Formula, Space group, Case, Functional, Remark, Result
ZrPdAs2, P4/nmm, -, r2SCAN, -, ε2^inter(0.5 eV) 62; ε2^inter(0.75 eV) 40; ε2^inter(1 eV) 40; ε2^inter(1.25 eV) 40; ε2^inter(1.5 eV) 35; ε2^inter(2 eV) 20
KTbGeS4, P21, -, r2SCAN+rVV10, 4f levels left out, calculated Eg of the non-polar reference phase 2.45 eV
10H-SiC, P3m1, "Al on Si's site, site 1b at 1/3 2/3 0.1, in the growth that favours it most", r2SCAN with HSE06 band edges, further charges may be stable, defect formation energy at the valence band maximum (q = -1) 2.14 eV
KPO2NH, R-3, at 300 K, r2SCAN, -, κph 0.89 W/m·K; lattice contribution to thermal conductivity in the isotopically pure limit 0.89 W/m·K; lattice thermal conductivity including grain-boundary scattering (100 nm grains) 0.82 W/m·K; phonon thermal diffusivity Dph 0.47 mm²/s; isochoric heat capacity Cv 1.89 MJ/(m³ K)
CdZn5Se4Te2, P31m, -1.6% biaxial strain in the (0001) plane, Stillinger-Weber (force field), -, ΔE vs. the undeformed cell 5.797 meV atom⁻¹; average of the two in-plane principal stresses (tension taken as positive) -2.336 GPa
Nb2ZnC, P63/mmc, -1% biaxial strain in the (10-10) plane, r2SCAN, -, c lattice constant 13.50 Å; calculated density 7.617 g/cc; mean nearest-neighbour (NN) spacing 2.333 Å; minimum first-shell distance around C 2.169 Å; longest C–X distance (X = first-shell neighbor) 2.180 Å; out-of-plane strain ε⊥ for the (10-10) orientation 0.769 %
Ba3Ir(CN)3, P63/m, -, r2SCAN, -, bandgap pressure coefficient αP -2.2 meV/GPa; calculated V(dE_g/dV) 0.12 eV; calculated aV (lowest direct gap) -1.43 eV; bulk modulus under hydrostatic loading 55.1 GPa
FeSn2F6, P-1, -, r2SCAN+U+rVV10, -, lattice vibrational free energy at 50 K 37 meV atom⁻¹; lattice vibrational free energy at 100 K 33 meV atom⁻¹; lattice vibrational free energy at 200 K 16 meV atom⁻¹; lattice vibrational free energy at 298 K -12 meV atom⁻¹; lattice vibrational free energy at 600 K -139 meV atom⁻¹; lattice vibrational free energy at 1000 K -365 meV atom⁻¹
Mn2(HPO3)F2, Pnma, -, r2SCAN+U, -, size of the H NMR quadrupolar coupling CQ 0.121 MHz; highest NQR transition frequency for H 0.091 MHz; principal component of the electric field gradient at the phosphorus site -2.84 ×10²¹ V/m²; EFG asymmetry (P) 0.12; principal component of the electric field gradient at the fluorine site -4.91 ×10²¹ V/m²; EFG asymmetry (F) 0.39
NbCo2B, P21/c, -, r2SCAN, -, stiffness matrix element C46 -14.6 GPa
BaHg2, Imma, on the lattice of BaIn2, PBEsol, without LO-TO splitting, highest optical phonon frequency at Γ 91 cm-1
Y2Mg2RhIr4Zn3, Pm, -, r2SCAN, -, elastic shear modulus 58 GPa; E-modulus 154 GPa